Calculated properties

## monoclinic ordered Hf0.25Zr0.25Ti0.5O2 [No. 6]
PET-MAD-S 1.6+D3(BJ) (machine-learned potential) results
unit-cell volume (12 atoms): 137.5 Å³

## Sc7CI12 [R3]
r2SCAN+rVV10 results
unit cell volume (hexagonal axes): 1859 Å³
number of atoms in the cell: 60
volume per atom: 30.98 Å³

## hexagonal Sc6CoSe2 [No. 189]
r2SCAN results
unit cell volume (9 atoms): 175.9 Å³

## Ca2SeTe [P4/mmm]
PBEsol results
cell volume V: 113.3 Å³
number of formula units Z: 1

## Ga5N3P2 [R3m]
r2SCAN results
unit-cell volume (hexagonal axes): 439.2 Å³
number of atoms in the cell: 30
volume per atom: 14.64 Å³

## rhombohedral NaBiF4 [No. 166]
r2SCAN+D3(BJ) results
volume of the unit cell (hexagonal axes, Z = 3): 264.3 Å³

## orthorhombic HfSiO4 [No. 47]
PBE results
unit-cell volume: 127.4 Å³
number of atoms in the cell: 12

## tetragonal KN3
r2SCAN0 results
unit cell volume (Z = 4): 258.9 Å³
volume per atom: 16.18 Å³

## monoclinic PdNi3Ge4 [No. 6]
PBE results
volume of the unit cell (Z = 1): 117.2 Å³
volume per atom: 14.65 Å³

## Sc4CPb2 [I4/mmm]
HSE06 results
unit cell volume: 301.1 Å³
number of atoms in the cell: 14
volume per atom: 21.51 Å³

## monoclinic Sr2Hf3O8 [No. 12]
r2SCAN+rVV10 results
cell volume (26 atoms): 390.0 Å³

## Ga2Al2Se3S [P3m1]
PET-OMAD-S+D3(BJ) (machine-learned potential) results
unit cell volume: 357.9 Å³
number of formula units Z: 2